DFT results

1. trigonal GeSi5C5Sn (P3m1, #156): GFN1-xTB (tight binding) volume of the unit cell 156.5 Å³, number of atoms in the cell 12
2. tetragonal In2SeBr4 (I4/mmm, #139): PET-OMat-S (machine-learned potential) unit cell volume 510.1 Å³, number of atoms in the cell 14
3. trigonal Ag3TiTaS6 (P3, #143): r2SCAN+rVV10 cell volume V (11 atoms) 229.0 Å³
4. Nb2PtTe6 (C2/m): r2SCAN+rVV10 unit cell volume (Z = 2) 491.8 Å³
5. AlPO4 (Fddd): r2SCAN+rVV10 unit cell volume (Z = 16) 1976 Å³, volume per atom 20.58 Å³
6. trigonal Al2Se3 (P3m1, #156): r2SCAN+D3(BJ) cell volume (Z = 1) 114.2 Å³, volume per atom 22.84 Å³
7. tetragonal MgSn3O4 (I4mm, #107): rev-vdW-DF2 volume of the conventional unit cell 282.2 Å³, number of atoms in the cell 16
8. tetragonal CsPbI3 (P4/mmm, #123): r2SCAN+rVV10 cell volume (Z = 1) 225.6 Å³, volume per atom 45.12 Å³
9. InBi (Fm-3m): r2SCAN+rVV10 unit-cell volume (8 atoms) 240.6 Å³
10. fcc Pt: LDA cell volume V (4 atoms) 58.86 Å³
11. NiTiS2 (Pnma): r2SCAN volume of the conventional unit cell 244.6 Å³, number of atoms in the cell 16
12. NaIn2Cl3 (I4/mmm): r2SCAN+rVV10 volume of the conventional unit cell (Z = 2) 338.6 Å³
13. rhombohedral Zn5S2Se2Te (R3m, #160): LDA unit cell volume (hexagonal axes) 658.2 Å³, number of atoms in the cell 30
14. tetragonal SrMgO2 (P4/nmm, #129): LDA unit cell volume (8 atoms) 105.8 Å³
15. monoclinic TaVS5 (Pm, #6): PBEsol unit cell volume 140.0 Å³, number of atoms in the cell 7
16. Sr2Rh3CuP4 (P-4m2): r2SCAN conventional cell volume (10 atoms) 183.7 Å³